With r2SCAN+U, we obtain for Ni$_3$IrO$_5$ (space group Cmcm, orthorhombic) (remark: the magnetic order is undecided) a net moment per formula unit of 0.00 μB.
With PBE+U, we obtain for BaBi$_2$Ni$_2$O$_7$ (space group R32, rhombohedral) a net moment per formula unit of 0.00 μB.
With DFT-HSE06, we obtain for RbBa$_2$F$_5$ (space group R3m, rhombohedral) a net moment per formula unit of 0.00 μB.
With BEEF-vdW, we obtain for Mn2FePtNi8 (space group Cm) (remark: another spin order may be lower) a net moment per formula unit of 14.68 μB.
Calculations on Sc3AsSe2 (space group C2/c) with DFT-r2SCAN yield a net moment per formula unit of 0.00 μB.
Calculations on Co$_5$Al$_2$ (space group R-3m, rhombohedral) with DFT-PBEsol (remark: another spin order may be lower) yield a net moment per formula unit of 6.26 μB.
Calculations on U$_2$RuC$_2$ (space group I4/mmm, tetragonal) with DFT (LDA) yield a net moment per formula unit of 0.00 μB.
Calculations on Ni$_{11}$O$_{12}$ (space group C2/m, monoclinic) with r2SCAN+U (remark: the magnetic order is undecided) yield a net moment per formula unit of 2.00 μB.
With DFT-r2SCAN, we obtain for Zr7C6 (space group C2/m) a net moment per formula unit of 0.00 μB.
Calculations on CIPS (CIPS) with DFT-r2SCAN yield a net moment per formula unit of 0.00 μB.
Calculations on LaAg$_7$Zn$_5$ (space group Imm2, orthorhombic) with DFT-r2SCAN yield a net moment per formula unit of 0.00 μB.
Calculations on Mg$_3$CuO$_4$ (space group R-3m, rhombohedral) with DFT-PBEsol (remark: another spin order may be lower) yield a net moment per formula unit of 1.00 μB.
Calculations on Ag2Cu7O8 (space group P2/m) with DFT-r2SCAN yield a net moment per formula unit of 0.00 μB.
With DFT-r2SCAN, we obtain for RbFe$_3$Ni$_2$As$_2$ (space group R-3m, rhombohedral) a net moment per formula unit of 9.47 μB.
Calculations on Y$_2$Cu$_5$Bi (space group Amm2, orthorhombic) with DFT-r2SCAN yield a net moment per formula unit of 0.00 μB.
With DFT-r2SCAN, we obtain for cesium tetrafluoroaluminate (CsAlF$_4$) (space group P-62m, hexagonal) a net moment per formula unit of 0.00 μB.
With r2SCAN+rVV10, we obtain for TlYThTe$_4$ (space group P2/m, monoclinic) a net moment per formula unit of 0.00 μB.
With DFT-r2SCAN, we obtain for Mn$_2$Fe$_5$Ni$_3$ (space group P2/m, monoclinic) (remark: another spin order may be lower) a net moment per formula unit of 21.40 μB.
Calculations on Sm$_5$NiBi$_3$ (space group P6$_3$/mcm, hexagonal) with DFT-PBEsol (remark: 4f moments left out) yield a net moment per formula unit of 0.00 μB.
With DFT-r2SCAN, we obtain for K$_2$BaOTe (space group Cmcm, orthorhombic) a net moment per formula unit of 0.00 μB.
Calculations on Fe$_2$Pd$_3$Pt$_3$ (space group Fmmm, orthorhombic) with DFT-PBEsol (remark: not the ground state) yield a net moment per formula unit of 8.54 μB.
Calculations on CaPdH (space group Cmcm, orthorhombic) with DFT-r2SCAN yield a net moment per formula unit of 0.00 μB.
Calculations on NbO(AsO4) (space group P4/n) with DFT-r2SCAN yield a net moment per formula unit of 0.00 μB.
Calculations on beta-calcium nitride with DFT-r2SCAN yield a net moment per formula unit of 0.00 μB.